We ran r2SCAN+U on AgBr6KNp (P-31c) and found that its electric field gradient (EFG) Vzz at potassium nuclei is -0.48 ×10²¹ V/m², its η of the EFG at K is 0.00, its absolute value of eQV_zz/h at the potassium nucleus is 0.703 MHz, its highest nuclear quadrupole resonance frequency of potassium is 0.351 MHz, its electric field gradient (EFG) Vzz at silver nuclei is 0.62 ×10²¹ V/m² and its η of the EFG at Ag is 0.00. We ran r2SCAN+rVV10 on amorphous Si60Mg40 oxynitride with 51% N (remark: a learned potential made the glass) and found that its high-frequency dielectric constant is 3.33 and its static dielectric constant (electronic + ionic) is 9.04. When a neutral missing vanadium atom (Va(V)) in Si6TaV2 (C222) (36 atoms per supercell, pure elements as reference) is calculated with MACE-MPA-0 (machine-learned potential), the formation energy is 3.26 eV. We ran r2SCAN+rVV10 with HSE06 band edges on a Sr2Ta2O7(010)/InGaP2(100) [zincblende (110)] heterostructure and found that its valence band discontinuity ΔEv (positive if higher in Sr2Ta2O7) is -3.37 eV and its conduction band discontinuity ΔEc (positive if higher in Sr2Ta2O7) is -0.795 eV.